r²SCAN+rVV10 run on RuN3F2 (#12) (remark: with a line 74% as strong at 161 cm⁻¹) finished: position of the strongest Raman peak between 120 and 400 cm⁻¹ = 124 cm⁻¹
DFT (r2SCAN) run on LuBi3O6 (#148) (remark: with a line 97% as strong at 186 cm⁻¹) finished: position of the strongest Raman peak between 120 and 400 cm⁻¹ = 368 cm⁻¹